## α-AgSbS2 [C2/c]
r²SCAN results
heat of formation: -0.26 eV per atom
observed: AgSbS2 (phase not stated): formation enthalpy = -103 kJ/mol, or -0.267 eV/atom (298 K, EMF)

## Au1 La1 O1 S1 [Cmme], at a temperature of 600 K
r²SCAN results
lattice contribution to the thermal conductivity parallel to a: 2.1 W m-1 K-1
κL along b: 2.6 W m-1 K-1
lattice thermal conductivity along the c axis: 0.92 W m-1 K-1

## Mg1 Mn1 S4 Zr1 [Imma]
r²SCAN results
mean Bader effective charge QB of Mg: 1.68 e
mean Bader effective charge QB of Mn: 1.31 e
mean Bader effective charge QB of Zr: 2.24 e
mean Bader effective charge QB of S: -1.31 e

## As1 Pd2 Te1 [P21/c]
r²SCAN results
minimum interatomic distance: 2.528 Å

## As1 Sb1 Sr1 [P21/m]
r²SCAN+rVV10 results
⟨V_Bader⟩(Sr): 19.6 Å^3
⟨V_Bader⟩(Sb): 35.2 Å^3
⟨V_Bader⟩(As): 30.9 Å^3

## Ce3 O3 S2 [Pnma]
r²SCAN results
energy above the convex hull: 0.0 meV per atom
cohesive energy per atom: 6.56 eV per atom
theoretical density: 5.99 g/cm³

## Ge1 Te1 Zr1 [P4/nmm], holes in the valence band
HSE06 + SOC results
Seebeck coefficient S at T = 300 K and doping concentration 1e+21 cm⁻³: -6 μV/K

## Cl7 Ga2 Sb1 Te4 [P21/c]
HSE results
calculated lowest direct bandgap: 1.91 eV
calculated band-gap energy (incl. SOC): 1.71 eV
calculated minimum direct band gap with spin-orbit coupling: 1.71 eV

## Fe1 Mg2 Nb2 O8 [C2/c]
Boltzmann equation in the hybrid HSE06 results
HSE06 BTE fraction of phonon thermal conductivity arising from intermode tunneling at 300 K: 15.51 %
mean ratio of phonon linewidth to phonon frequency at 300 K from the Boltzmann equation with HSE06 force constants: 2.02 %

## Ag1 Bi4 F13 [I-4], Bi vacancy, under the most favorable growth conditions for the defect
r²SCAN with HSE06 band edges results
remark: further charges may be stable
formation energy E_f of the defect with charge -2 for a Fermi level at the top of the valence band: 3.14 eV
formation energy E_f of the defect with charge -3 for a Fermi level at the top of the valence band: 4.99 eV

## As3 Sb1 Te4 Y8 [R-3m]
r²SCAN+rVV10 results
Y–As nearest-neighbor distance: 2.87 Å
Y–Sb nearest-neighbor distance: 2.98 Å
Y–Te nearest-neighbor distance: 3.06 Å

## HfZrTiIr [Imm2]
r²SCAN results
N(EF) with SOC: 0.75 per eV per atom
cohesive energy including spin-orbit coupling: 6.21 eV per atom

## C7H7MgNO6 [C2/c]
r²SCAN and r²SCAN+rVV10 results
largest ωLO among the polar modes: 3435 cm^-1

## TaGaP [P4/nmm], on the lattice of TaSiP
GGA-PBEsol results
lowest zone-center optical phonon frequency (negative if imaginary): 97.74 cm^-1

## (010)-oriented Ni3 O8 V2 surface [Cmce], half a layer of O termination above NiVO2
r²SCAN+U results
surface energy γ: 1.28 J/m^2

## Al1 Ga1 Ge2 Sr3 [Imm2]
r²SCAN results
stiffness coefficient c11: 115 GPa
stiffness coefficient c12: 15.9 GPa
stiffness coefficient c13: 20.1 GPa
stiffness coefficient c22: 81.2 GPa
stiffness coefficient c23: 22.8 GPa
stiffness coefficient c33: 92.5 GPa

## C1 Cr1 Na3 O7 P1 [P21/m]
r²SCAN+U results
largest local spin moment inside an integration sphere: 3.13 μ_B

## Ag2 Ce1 Fr2 Te4 [C2/m]
r²SCAN+rVV10 shifted to the HSE06 gap results
refractive index at 589 nm for light polarized almost perpendicular to the bc plane: 2.80
index of refraction at 589 nm for light polarized 9° from the c-axis: 2.80
index of refraction along b at a wavelength of 589 nm: 2.96

## Ta3SBr7 [Cm], O on Br's site, site 4b at 0.18 0.25 0.27
r²SCAN+rVV10 with HSE06 band edges results
ZPL (h⁺ capture at q = -1): 1.25 eV
reorganisation energy λ for hole capture by a centre of charge -1: 0.29 eV
⟨ħω⟩ (h⁺ capture, initial q = -1): 39 meV
lower-bound estimate of the Huang–Rhys parameter S for hole trapping in charge state -1: 7.3
classical activation barrier to radiationless hole capture at a centre of charge -1: 0.81 eV
PL band maximum ħω_max for radiative capture of a VBM hole in charge state -1: 0.97 eV

## C4 Hg1 O12 Zn3 [R32]
r²SCAN results
⟨V_Bader⟩(Hg): 17.4 Å^3
⟨V_Bader⟩(Zn): 8.8 Å^3
⟨V_Bader⟩(C): 2.9 Å^3
⟨V_Bader⟩(O): 12.4 Å^3

## Mn1 O6 Pd3 [Cmmm]
r²SCAN+U results
pressure derivative of the band gap: -4.4 meV/GPa
calculated dE_g/d ln V: 0.86 eV
calculated slope of the minimum direct gap vs. ln(V/V0): 0.75 eV
slope of ln(magnetic moment) vs. ln(volume): 0.14
B: 197 GPa

## Pt5TlAs [P4/mmm]
r²SCAN results
unscreened Drude plasma frequency ħω_p: 2.99 eV
lowest unscreened intraband plasma energy over electric-field directions: 2.78 eV
first (lowest) plasmon energy: 20.02 eV
plasmonic figure of merit −ε′/ε″ at 633 nm: 0.06
fraction of incident sunlight absorbed by an opaque specimen: 38 %
visible light transmittance of a 10 nm film: 14 %

## Al2 As2 O7 Sr1 [R32]
r²SCAN results
remark: signs depend on the cell's orientation
Pockels coefficient r11: -1.03 pm/V
Pockels coefficient r41: -0.10 pm/V

## double perovskite Ba2MnWO6 [Fm-3m], at 600 K
r²SCAN+U results
lattice thermal conductivity: 2.2 W m-1 K-1
isotopically pure lattice thermal conductivity: 2.2 W m-1 K-1
κL at 100 nm grain size: 2.0 W m-1 K-1
thermal diffusivity due to phonons: 0.79 mm²/s
volumetric heat capacity at constant volume: 2.81 MJ/(m³ K)
heat-capacity-weighted relative anharmonic linewidth (% of phonon frequency): 5.5

## Ag1 Ru2 Sc8 [Imm2]
r²SCAN results
imaginary part of the dielectric constant due to interband transitions at 0.5 eV: 49
imaginary part of the dielectric constant due to interband transitions at 0.75 eV: 25
imaginary part of the dielectric constant due to interband transitions at 1 eV: 20
imaginary part of the dielectric constant due to interband transitions at 1.25 eV: 25
imaginary part of the dielectric constant due to interband transitions at 1.5 eV: 27
imaginary part of the dielectric constant due to interband transitions at 2 eV: 19

## DyNbO4 [I41/a], Cl on O's site, in the growth that favours it most
r²SCAN with HSE06 band edges results
formation energy E_f of the defect with charge 0 for a Fermi level at the top of the valence band: 2.40 eV
formation energy E_f of the defect with charge -1 for a Fermi level at the top of the valence band: 6.81 eV

## DyRh2Ge2 [I4/mmm]
r²SCAN results
width of the energy range where the principal components of Re ε differ in sign: 0.00 eV
average imaginary part of the interband relative permittivity (800–2500 nm): 31

## Ga1 O4 Sc1 Zn1 [R3m]
r²SCAN results
cv at 298 K: 0.547 J/(g K)

## monoclinic NiP2 [C2/c], at a temperature of 600 K
r²SCAN results
cubic anharmonic force as a percentage of the harmonic force at classical thermal displacements: 20
four-phonon percentage of the total scattering rate of heat-carrying phonons: 15
percentage contribution of tunneling to thermal conductivity: 1

## BaSrF2 [R-3m], -1.5% biaxial strain in the (0001) plane
GGA-PBEsol results
lowest zone-center optical phonon frequency (negative if imaginary): 72.02 cm^-1

## spinel MgIn2S4, Mg vacancy
HSE results
trap level Et − Ev (+2/-2): 1.20 eV
trap depth Ec − Et (+2/-2): 1.55 eV

## Al1 Au2 Ga1 La1 [P4/nmm]
r²SCAN results
Ga 4s electron count per atom (filled states): 1.3
gallium 4s band centre (filled states only, Fermi level at zero): -6.52 eV
Ga 4p electron count per atom (filled states): 2.4
gallium 4p band centre (filled states only, Fermi level at zero): -2.85 eV
Al 3p electron count per atom (filled states): 2.3
aluminum 3p band centre (filled states only, Fermi level at zero): -3.13 eV